According to PBE0, a complex of a Ba atom occupying a Hf lattice site and a Sc atom occupying a Hf lattice site (Ba_Hf–Sc_Hf) in monoclinic HfO2 has a metastable (2-/3-) CTL above the VBM of 2.48 eV. According to r2SCAN, a complex of a Sn atom occupying a Zn lattice site and a Sn atom occupying a Zn lattice site (Sn_Zn–Sn_Zn) in wurtzite ZnO (remark: Sn_Zn–Sn_Zn(+4) may not be converged) has a metastable (4+/3+) CTL above the VBM of 0.52 eV.